First-principles data

Bi<sub>2</sub>(SO<sub>4</sub>)<sub>2</sub>(S<sub>2</sub>O<sub>3</sub>) (Cc, #9) was studied in DFT-r2SCAN, where its unit cell volume (68 atoms) equals 990.8 Å³ and its volume per atom equals 14.57 Å³.